Simulation summary

We ran r2SCAN meta-GGA on Zr2Co (space group No. 140) and found that its cell volume (Z = 4) is 223.4 Å³.
We ran HSE06 hybrid DFT on Ag4Ti2SeSTe4 (space group Cm) and found that its unit cell volume is 695.4 Å³, its number of formula units Z is 2 and its volume per atom is 28.98 Å³.
We ran r2SCAN meta-GGA on cristobalite-type BPO4 and found that its volume of the unit cell (Z = 2) is 126.1 Å³.
When NbTe4 (space group No. 124) is calculated with r2SCAN+rVV10, the volume of the conventional unit cell is 294.3 Å³ and the number of atoms in the cell is 10.
When ScZrZn4Ga2 (space group No. 187) is calculated with MACE-MPA-0 (machine-learned potential), the unit cell volume (Z = 1) is 134.9 Å³.
When InN (space group No. 216) is calculated with PET-OMAD-S (machine-learned potential), the volume of the conventional unit cell is 124.3 Å³ and the number of atoms in the cell is 8.
We ran PET-MAD-S 1.6 (machine-learned potential) on Sb2Se8I (space group No. 97) and found that its cell volume V is 1282 Å³, its number of formula units Z is 4 and its volume per atom is 29.14 Å³.
We ran DFT-LDA on CoAs (space group No. 194) and found that its unit cell volume (Z = 2) is 51.81 Å³.
We ran DFT (PBEsol) on Rh2Co2PtAl5 (space group No. 12) and found that its cell volume V is 254.2 Å³, its number of atoms in the cell is 20 and its volume per atom is 12.71 Å³.
When MgGa2SnAs4 (space group I-4) is calculated with r2SCAN+rVV10, the volume of the unit cell is 396.6 Å³ and the number of formula units Z is 2.
When L12 LaPd3 (space group No. 221) is calculated with r2SCAN+D3, the volume of the conventional unit cell (4 atoms) is 72.60 Å³.
We ran r2SCAN meta-GGA on TiHg (space group No. 123) and found that its cell volume (Z = 1) is 37.13 Å³ and its volume per atom is 18.56 Å³.
When NbGa2 (space group No. 141) is calculated with r2SCAN meta-GGA, the unit-cell volume is 386.2 Å³, the number of atoms in the cell is 24 and the volume per atom is 16.09 Å³.
When YCl (space group No. 166) is calculated with DFT-LDA, the unit-cell volume (hexagonal axes, 12 atoms) is 306.1 Å³.
When NiAl4 (space group R-3m) is calculated with DFT (PBEsol), the volume of the unit cell (hexagonal axes, 15 atoms) is 218.8 Å³ and the volume per atom is 14.58 Å³.
We ran HSE06 hybrid DFT on CaW2O6 (space group No. 62) and found that its unit-cell volume is 460.4 Å³ and its number of atoms in the cell is 36.
When SrPdV2O8 (space group No. 164) is calculated with r2SCAN meta-GGA, the unit-cell volume (Z = 1) is 176.9 Å³ and the volume per atom is 14.74 Å³.
When beta-LiGaO2 is calculated with HSE06 hybrid DFT, the cell volume V (Z = 4) is 172.5 Å³ and the volume per atom is 10.78 Å³.
We ran r2SCAN meta-GGA on RbKS (space group No. 62) and found that its unit cell volume is 390.5 Å³ and its number of formula units Z is 4.
When TlCdI2Cl (space group Pmc21) is calculated with r2SCAN+rVV10, the volume of the unit cell is 360.3 Å³ and the number of atoms in the cell is 10.
When URuSb2 (space group No. 129) is calculated with DFT (PBEsol), the cell volume V is 168.2 Å³, the number of atoms in the cell is 8 and the volume per atom is 21.02 Å³.
We ran HSE06 hybrid DFT on La3CuSnSe7 (space group No. 173) and found that its unit-cell volume is 635.5 Å³, its number of formula units Z is 2 and its volume per atom is 26.48 Å³.
When ScTaB2 (space group No. 31) is calculated with PET-OMat-S (machine-learned potential), the unit cell volume is 96.81 Å³, the number of atoms in the cell is 8 and the volume per atom is 12.10 Å³.
We ran DFT (PBE) on CsPt2Zn (space group No. 194) and found that its cell volume is 230.9 Å³ and its number of atoms in the cell is 8.
When BaZnCu (space group No. 187) is calculated with vdW-DF2, the unit-cell volume (Z = 1) is 88.85 Å³.
When Sc2Ru (space group No. 227) is calculated with DFT (PBEsol), the volume of the conventional unit cell is 1770 Å³ and the number of formula units Z is 32.
We ran MACE-MPA-0 (machine-learned potential) on MgBi2TiO6 (space group R-3) and found that its cell volume V (hexagonal axes, 30 atoms) is 383.9 Å³.
When Ba2SrRuO6 (space group R-3) is calculated with DFT (PBEsol), the unit cell volume (hexagonal axes) is 457.1 Å³, the number of formula units Z is 3 and the volume per atom is 15.24 Å³.
We ran DFT (PBE) on BaSc2S4 (space group No. 166) and found that its unit-cell volume (hexagonal axes, 42 atoms) is 1097 Å³ and its volume per atom is 26.12 Å³.
We ran rev-vdW-DF2 on ordered Sn0.5Ge0.5S (space group No. 26) and found that its cell volume V is 181.2 Å³, its number of atoms in the cell is 8 and its volume per atom is 22.65 Å³.
We ran DFT (PBE) on ZrSiC2 (space group No. 156) and found that its unit cell volume is 107.6 Å³ and its number of atoms in the cell is 8.
When CaLaAg (space group No. 107) is calculated with DFT (PBEsol), the cell volume (6 atoms) is 178.8 Å³ and the volume per atom is 29.80 Å³.